{"compound": "Y2Pt3Cu(02-21) slab", "space_group": "R-3m, #166", "method": "r²SCAN", "surface energy [J/m^2]": 1.6}
{"compound": "TaPt2", "space_group": "I4/mmm", "system": "(110) surface, 7.2 Å film", "method": "r²SCAN", "surface energy [J/m^2]": 1.9}
{"compound": "ordered Mg0.25Zn0.75O(110) slab", "space_group": "Pmn2_1, #31", "method": "r²SCAN", "surface energy [J/m^2]": 1.2}
{"compound": "Ta2CrB2(310) slab", "space_group": "P4/mbm, #127", "system": "non-spin-polarized", "method": "r²SCAN", "surface energy [J/m^2]": 3.9}
{"compound": "ScTe5(010) slab", "space_group": "Cmcm, #63", "method": "r²SCAN", "surface energy [J/m^2]": 0.0}
{"compound": "ordered CdSe0.6Te0.4(010) slab", "space_group": "R3m, #160", "system": "8.8 Å thick layer", "method": "r²SCAN+SOC", "remark": "doubtful: it includes the strain energy of another functional's geometry", "surface energy [J/m^2]": 0.3}
{"compound": "K4Si2(OH)F11(110) slab", "space_group": "P2_12_12_1, #19", "method": "r²SCAN", "surface energy [J/m^2]": 0.2}
{"compound": "Hf4NiP(100) slab", "space_group": "P4/mcc, #124", "system": "outermost layer a half-occupied layer of P, subsurface Hf", "method": "r²SCAN", "surface energy [J/m^2]": 2.0}
{"compound": "rhenium trioxide (ReO3)", "space_group": "P6/mmm, #191", "system": "(10-10) surface plane, 9.3 Å thick layer", "method": "GGA-PBEsol", "surface energy [J/m^2]": 1.1}
{"compound": "ThRu3Si2(21-31) slab", "space_group": "P6/mmm, #191", "method": "r²SCAN", "surface energy [J/m^2]": 2.0}
{"compound": "HfNiIrAl(110) slab", "space_group": "F-43m, #216", "system": "outermost layer HfNiIrAl, subsurface HfNiIrAl", "method": "r²SCAN", "surface energy [J/m^2]": 1.9}
{"compound": "VNi5", "space_group": "C2/m", "system": "(110) surface, 12.5 Å film", "method": "HISS", "remark": "doubtful: it includes the strain energy of another functional's geometry", "surface energy [J/m^2]": 2.7}
{"compound": "NiZnAs", "space_group": "P4/nmm", "system": "(001) surface, 5.5 Å film", "method": "LDA", "remark": "doubtful: it includes the strain energy of another functional's geometry", "surface energy [J/m^2]": 1.1}
{"compound": "Mo5Ru(10-10) slab", "space_group": "P-3m1, #164", "method": "r²SCAN+rVV10", "surface energy [J/m^2]": 3.2}
{"compound": "Sr2F5(11-20) slab", "space_group": "R3m, #160", "method": "r²SCAN", "surface energy [J/m^2]": 0.6}
{"compound": "Co8Ge(301) slab", "space_group": "I4/mmm, #139", "system": "outermost layer Co8Ge, subsurface Co8Ge", "method": "r²SCAN", "surface energy [J/m^2]": 2.0}
{"compound": "LiCu3TiS4", "space_group": "P-43m", "system": "(211) surface", "method": "r²SCAN", "surface energy [J/m^2]": 0.7}
{"compound": "W5Mo7", "space_group": "C2/m", "system": "(100) surface, 13.3 Å film", "method": "MACE-MPA-0 (machine-learned potential)", "surface energy [J/m^2]": 3.0}
{"compound": "ZnSc4N3(10-12) slab", "space_group": "P6_3/mmc, #194", "method": "r²SCAN", "surface energy [J/m^2]": 1.6}
{"compound": "ordered GaAs0.875P0.125(331) slab", "space_group": "F-43m, #216", "method": "r²SCAN", "remark": "may be polar", "surface energy [J/m^2]": 0.9}
{"compound": "TiVB3(131) slab", "space_group": "Cmcm, #63", "method": "r²SCAN", "surface energy [J/m^2]": 3.3}
{"compound": "Ruddlesden-Popper dicalcium manganate(001) slab", "space_group": "I4_1/acd, #142", "system": "outermost layer O, subsurface Ca", "method": "r²SCAN+U", "surface energy [J/m^2]": 0.9}
{"compound": "Ni5Si2(001) slab", "space_group": "Cccm, #66", "system": "non-spin-polarized", "method": "r²SCAN", "surface energy [J/m^2]": 2.1}
{"compound": "Co8Si", "space_group": "I4/mmm", "system": "(100) surface", "method": "r²SCAN", "surface energy [J/m^2]": 2.4}
{"compound": "K2CdGeSe4(001) slab", "space_group": "I-42m, #121", "system": "10.2 Å thick layer", "method": "PET-MAD-S 1.6 (machine-learned potential)", "surface energy [J/m^2]": 0.7}
{"compound": "MnFe5(111) slab", "space_group": "F-43m, #216", "method": "r²SCAN", "surface energy [J/m^2]": 2.4}
{"compound": "ThNi5Si3(100) slab", "space_group": "Pnma, #62", "system": "non-spin-polarized", "method": "r²SCAN", "surface energy [J/m^2]": 1.8}
{"compound": "La6Co2N(010) slab", "space_group": "C2/m, #12", "system": "5.7 Å thick layer", "method": "GGA-PBEsol", "surface energy [J/m^2]": 0.8}
{"compound": "KNaMoO4(010) slab", "space_group": "Pnma, #62", "method": "r²SCAN", "remark": "may be polar", "surface energy [J/m^2]": 0.8}
{"compound": "Ca2Au6Sb(0001) slab", "space_group": "P-3, #147", "system": "different surface termination", "method": "r²SCAN", "surface energy [J/m^2]": 0.6}
{"compound": "IrCoNi2Al4(100) slab", "space_group": "I4mm, #107", "system": "6.0 Å thick layer", "method": "PET-OMat-S (machine-learned potential)", "surface energy [J/m^2]": 1.7}
{"compound": "Ti6N", "space_group": "P-31m", "system": "(11-21) surface", "method": "r²SCAN", "surface energy [J/m^2]": 2.3}